Simulation summary

Within DFT-PBE, fluorite-type ScH2 (space group Fm-3m) is found to have an electronic density of states near the Fermi level (within about 0.2 eV) of 0.236 states/eV per atom, a Fermi velocity averaged over the Fermi surface of 5.623 10⁵ m/s, a Hill shear modulus of 68.98 GPa, a VRH Young's modulus of 169.2 GPa, a C11 of 175.3 GPa and a C12 of 67.03 GPa.